| compound | space group | system | method | remark | result |
|---|---|---|---|---|---|
| MgNZr₃ | Pmmm, #47 | -3.6% biaxial strain in the (100) plane | WC | - | density of states within about 0.2 eV of the Fermi level 0.545 states/eV per atom |
| 3R-NbSe₂ | - | -1% uniaxial strain along [11-20] | r2SCAN+D3(BJ) | - | density of states within about 0.2 eV of the Fermi level 0.903 states/eV per atom; mean Fermi velocity 2.381 10⁵ m/s; energy relative to the unstrained cell 0.919 meV/atom; uniaxial stress, positive in tension -1.399 GPa |
| Ti3Co2Ir3 | P-62m | - | HSE | - | density of states within about 0.2 eV of the Fermi level 0.548 states/eV per atom |
| Al₃FeSn₂Y₃ | P-62m, #189 | (10-10) slab, 18.6 Å film | GGA-PBEsol | - | density of states within about 0.2 eV of the Fermi level 0.587 states/eV per atom |
| SrTiH4 | R-3m | - | rMS-RPBEl | - | density of states within about 0.2 eV of the Fermi level 0.328 states/eV per atom |
| Al₃In₂P₅ | R-3m, #166 | - | LDA | - | density of states within about 0.2 eV of the Fermi level 0.440 states/eV per atom |
| AlMg₄Se₅ | I4/mmm, #139 | - | BLYP | - | density of states within about 0.2 eV of the Fermi level 0.084 states/eV per atom |
| CsTlTaCl6 | P3m1 | -3% biaxial strain in the (0001) plane | GGA-PBEsol | - | density of states within about 0.2 eV of the Fermi level 0.918 states/eV per atom; energy relative to the unstrained cell 7.364 meV/atom; mean in-plane stress, positive in tension -1.499 GPa |
| CaYRh2 | P4/mmm | (110) surface, 7.1 Å film | GGA-PBEsol | - | density of states within about 0.2 eV of the Fermi level 0.704 states/eV per atom |
| Cd2HgSeTe2 | Imm2 | on the lattice of Pb2HgSeTe2 | r²SCAN | doubtful: a control may not isolate what it is meant to, or may not be quite as described | density of states within about 0.2 eV of the Fermi level 0.492 states/eV per atom |
| Ga₃Ge₂NiSc₃ | P-62m, #189 | (10-10) slab, 5.7 Å film | GGA-PBEsol | - | density of states within about 0.2 eV of the Fermi level 0.392 states/eV per atom |
| Li₇Pt | Fm-3m, #225 | +2% biaxial strain in the (001) plane | LDA | doubtful: the k-mesh, or the interpolation on it, may be too coarse | density of states within about 0.2 eV of the Fermi level 0.350 states/eV per atom |
| Hg₅Pt₃ | Cmmm, #65 | - | GGA-PBEsol | - | density of states within about 0.2 eV of the Fermi level 0.284 states/eV per atom |
| Mo₅NbTa₂ | I4/mmm, #139 | - | WC | - | density of states within about 0.2 eV of the Fermi level 0.539 states/eV per atom |
| Al₃Co₂ | R-3m, #166 | (10-11) slab, 4.7 Å film | HSE12 | - | density of states within about 0.2 eV of the Fermi level 0.138 states/eV per atom; largest spin moment on one atom 1.913 μB |
| In4Bi | P-3m1 | - | optB86b-vdW | - | density of states within about 0.2 eV of the Fermi level 0.438 states/eV per atom |